First-principles data

## CaGa4N4 (R-3m)
r2SCAN results
unit cell volume (hexagonal axes, 27 atoms): 335.9 Å³

## Al1 K1 O6 Ta1 Y1 (P4mm, No. 99)
MACE-MPA-0 (machine-learned potential) results
unit cell volume: 120.5 Å³
number of formula units Z: 1

## In1 Sb2 Te4 (R3̄m, No. 166)
r2SCAN+rVV10 results
unit cell volume (hexagonal axes): 666.5 Å³
number of atoms in the cell: 21
volume per atom: 31.74 Å³

## Al1 Lu1 Sn1 (P6̄m2, No. 187)
LDA results
unit cell volume (3 atoms): 63.40 Å³
volume per atom: 21.13 Å³

## Co2 In1 Ti1 (Fm3̄m, No. 225)
r2SCAN results
unit cell volume (16 atoms): 224.6 Å³

## Al1 Cu1 P4 Si2 (P4̄2m, No. 111)
r2SCAN results
unit cell volume: 147.4 Å³
number of formula units Z: 1
volume per atom: 18.43 Å³

## K3 S6 Tl2 U1 (P1̄, No. 2)
r2SCAN+rVV10 results
unit cell volume (24 atoms): 651.6 Å³

## Cl2 Lu2 Sn1 (P3̄m1, No. 164)
LDA results
unit cell volume (5 atoms): 122.9 Å³
volume per atom: 24.59 Å³

## H3 Li1 Sn1 (P4mm, No. 99)
PBE results
remark: doubtful: it relaxed to a cell whose proportions differ from the given one's by over 8%
unit cell volume (5 atoms): 108.9 Å³

## Sr4Cu2Fe2O9 (C2/m)
r2SCAN+rVV10 results
unit cell volume (Z = 2): 442.0 Å³

## O2 Pb1 Te1 Ti1 (Pmm2, No. 25)
PBEsol results
unit cell volume: 100.4 Å³
number of formula units Z: 1

## Ir1 Pd3 (Pm3̄m, No. 221)
WC results
unit cell volume: 58.02 Å³
number of atoms in the cell: 4

## zinc gallium telluride (ZnGa₂Te₄) (Pc, No. 7)
r2SCAN+rVV10 results
unit cell volume: 422.4 Å³
number of formula units Z: 2

## In1 N1 S2 U1 (P4/nmm, No. 129)
r2SCAN results
unit cell volume: 193.3 Å³
number of atoms in the cell: 10
volume per atom: 19.33 Å³

## Ga2 S1 Se1 (R3m, No. 160)
rev-vdW-DF2 results
unit cell volume (hexagonal axes): 280.0 Å³
number of formula units Z: 3
volume per atom: 23.34 Å³

## Al1 In1 O3 (Cm, No. 8)
PBE results
unit cell volume: 233.1 Å³
number of atoms in the cell: 20

## C6 Ti1 V2 Zr3 (P3m1, No. 156)
HSE06 results
unit cell volume: 131.5 Å³
number of formula units Z: 1

## B4 W1 Y1 (Pbam, No. 55)
r2SCAN results
unit cell volume: 254.4 Å³
number of formula units Z: 4
volume per atom: 10.60 Å³

## B2 PtAl
LDA results
unit cell volume: 28.01 Å³
number of atoms in the cell: 2

## wurtzite indium monobismuthide
MACE-MPA-0 (machine-learned potential) results
unit cell volume (4 atoms): 157.2 Å³

## TiNiGeSi (Pmn21)
PBEsol results
unit cell volume: 107.4 Å³
number of formula units Z: 2

## Fe1 I6 Pb2 (Fm3̄m, No. 225)
LDA results
unit cell volume (Z = 4): 1089 Å³
volume per atom: 30.24 Å³

## Cs2 O7 Sc4 (P3̄1m, No. 162)
r2SCAN+rVV10 results
unit cell volume: 197.0 Å³
number of formula units Z: 1
volume per atom: 15.15 Å³

## Pb1 S1 Se1 Sn1 (R3m, No. 160)
vdW-DF-cx results
unit cell volume (hexagonal axes, 12 atoms): 314.6 Å³

## Cu2MoWO7 (P-1)
r2SCAN results
unit cell volume: 267.4 Å³
number of atoms in the cell: 22

## L10 FePt (P4/mmm)
r2SCAN-L results
unit cell volume (Z = 1): 28.07 Å³

## Ga1 In1 S2 (I222, No. 23)
PBEsol results
unit cell volume: 352.7 Å³
number of formula units Z: 4

## Cu2 O2 Sr1 (I4₁/amd, No. 141)
MACE-MPA-0 (machine-learned potential) results
unit cell volume: 301.5 Å³
number of atoms in the cell: 20
volume per atom: 15.08 Å³

## ScTiN2 (P4/mmm)
r2SCAN results
unit cell volume: 41.32 Å³
number of atoms in the cell: 4

## Ga2 Ni1 Zr6 (P6̄2m, No. 189)
WC results
unit cell volume: 174.2 Å³
number of atoms in the cell: 9
volume per atom: 19.36 Å³

## Mn7Co (R-3m)
PBEsol results
unit cell volume (hexagonal axes, 24 atoms): 260.1 Å³

## Co8 Mn4 Ta3 V1 (Pm3̄m, No. 221)
PBEsol results
unit cell volume (Z = 1): 197.7 Å³